With r²SCAN, we obtain for K₂Cu₂HfSe₄ (C2/m) a centroid of the occupied Se 4p PDOS (E_VBM = 0) of -3.68 eV.